DFT results

Ti3PdPtIn3 [P-6]; DFT-r2SCAN; ρλ product along the least favorable axis 50.8 ×10⁻¹⁶ Ω m²; degree of spin polarization of the current -4 %
I-42d CuInSe2(110) on P-4m2 AlInAs2(100) [zincblende (110)]; r2SCAN+rVV10 (remark: not checked against measurements); VBM of CuInSe₂ relative to AlInAs₂ 0.21 eV; CBM of CuInSe₂ relative to AlInAs₂ -0.91 eV
Na₂GeSiS₄ [#31]; DFT-r2SCAN; calculated band-gap energy 2.50 eV
CsYCdSe₃ [#63], temperature: 300 K; r2SCAN+rVV10; lattice contribution to the thermal conductivity 1.4 W/m-K; phonon thermal conductivity of the isotopically pure crystal 1.4 W/m-K; lattice thermal conductivity at a grain size of 100 nm 1.2 W/m-K; phonon thermal diffusivity D_ph 1.1 mm²/s; isochoric heat capacity per unit volume 1.29 MJ/(m³ K); heat-capacity-weighted anharmonic phonon linewidth as a percentage of frequency 2.0